Computed values

r2SCAN predicts that C$_4$Sc$_2$TaW in P2/m has an ε$_2$ at 0.5 eV excluding the intraband (Drude) term of 15, an ε$_2$ at 0.75 eV excluding the intraband (Drude) term of 12, an ε$_2$ at 1 eV excluding the intraband (Drude) term of 9.4, an ε$_2$ at 1.25 eV excluding the intraband (Drude) term of 9.6, an ε$_2$ at 1.5 eV excluding the intraband (Drude) term of 11 and an ε$_2$ at 2 eV excluding the intraband (Drude) term of 17.
r2SCAN+rVV10 gives La$_7$S$_5$Sb in Cmcm a calculated band gap E$_g$ of 0.00 eV.
r2SCAN+U gives the (110) surface of Mg4VO5 in I4/m (ending in MgO over MgO and VO, from the bulk band edges) a valence band maximum below the vacuum level of 2.79 eV.
r2SCAN predicts that La4Cu3Ge in Pmm2 has a DOS(E$_F$) of 0.83 per eV per atom.